DFT results

Calculations on the Sr-Ni-Zn compound SrNi2Zn3 (P6/mmm) with r2SCAN meta-GGA yield a cell volume (6 atoms) of 98.32 Å³ and a volume per atom of 16.39 Å³.

Calculations on rubidium lanthanum selenide (RbLaSe2) (R-3m) with r²SCAN+rVV10 yield a cell volume (hexagonal axes, 12 atoms) of 403.7 Å³.

Calculations on LaScO3 (P63/mmc) with DFT (PBEsol) yield a cell volume (10 atoms) of 147.8 Å³.

With r2SCAN meta-GGA, we obtain for Pb2 Se1 Sn2 Te3 (I4/mmm) a cell volume of 519.4 Å³ and a number of formula units Z of 2.

With PBE+U, we obtain for cesium nickel fluoride (Cs2NiF4) (I4/mmm) a cell volume (Z = 2) of 269.9 Å³.

With DFT-LDA, we obtain for cadmium tin sulfide (CdSnS2) (P-6m2) a cell volume of 223.4 Å³ and a number of formula units Z of 2.

Calculations on AlPS4 (aluminum thiophosphate) (I-4) with optB88-vdW yield a cell volume (Z = 2) of 266.1 Å³.

Calculations on potassium lanthanum chloride (K3LaCl6) (Fm-3m) with DFT (PBEsol) yield a cell volume (40 atoms) of 1446 Å³.

With HISS, we obtain for the La-Pt-In compound LaPtIn3 (I4mm) a cell volume (Z = 2) of 246.9 Å³.

Calculations on technetium iron silicide (Tc2FeSi) (Fm-3m) with r2SCAN meta-GGA yield a cell volume (Z = 4) of 205.3 Å³.

Calculations on the Pt-Tl compound Pt3Tl (Pm-3m) with r2SCAN meta-GGA yield a cell volume (4 atoms) of 67.12 Å³ and a volume per atom of 16.78 Å³.

With DFT-LDA, we obtain for herzenbergite (tin(II) sulfide) a cell volume (8 atoms) of 184.3 Å³.

With DFT (PBEsol), we obtain for the Ru-Al compound Ru3Al5 (I4mm) a cell volume (Z = 2) of 222.6 Å³.

With r2SCAN meta-GGA, we obtain for samarium cobalt germanide (Sm3Co2Ge4) (C2/m) a cell volume (Z = 2) of 355.0 Å³.

With HSE06 hybrid DFT, we obtain for strontium scandium oxide (Sr2Sc2O5) (Ima2) a cell volume of 534.6 Å³ and a number of formula units Z of 4.

With PET-MAD-S 1.6 (machine-learned potential), we obtain for CuSe (copper monoselenide) (F-43m) a cell volume (Z = 4) of 160.3 Å³.

With DFT-LDA, we obtain for Ti3SnO (Cmcm) a cell volume (20 atoms) of 282.4 Å³.

With HSE06 hybrid DFT, we obtain for thallium tantalum oxide (TlTaO4) (Pnc2) a cell volume (Z = 2) of 152.5 Å³.

Calculations on As1 In2 P1 (P-4m2) with DFT-LDA yield a cell volume of 103.6 Å³ and a number of formula units Z of 1.

With SevenNet-l3i5 (machine-learned potential), we obtain for sodium cadmium fluoride (NaCdF3) (R3c) a cell volume (hexagonal axes, Z = 6) of 451.5 Å³ and a volume per atom of 15.05 Å³.

With r2SCAN meta-GGA, we obtain for LiTiVO4 (Imma) a cell volume (28 atoms) of 288.4 Å³ and a volume per atom of 10.30 Å³.

Calculations on Ag1 Mg1 O2 P1 S2 (C2) with MACE-MPA-0 (machine-learned potential) yield a cell volume of 270.7 Å³ and a number of formula units Z of 2.

Calculations on LiYPtSn (F-43m) with PET-OMAD-S (machine-learned potential) yield a cell volume of 295.4 Å³ and a number of atoms in the cell of 16.

With PBE+D3(BJ), we obtain for LiBiS2 (P4/mmm) a cell volume of 83.90 Å³ and a number of formula units Z of 1.